Computed values

We ran PBEsol on Al1 Cu1 Ni1 Ti1 in F-43m and found that its cell volume (16 atoms) is 204.1 Å³.

We ran r²SCAN on Au1 Cu2 Ga3 Sn3 Zr3 in P-1 and found that its cell volume is 219.9 Å³ and its number of atoms in the cell is 12.

We ran PBEsol on Cd1 Pb1 Rb4 Sn1 Zn1 in Cm and found that its cell volume (Z = 2) is 635.0 Å³.

When SrCuFeB2 in I-4m2 is calculated with HSE06 (remark: doubtful), the cell volume (Z = 2) is 150.5 Å³.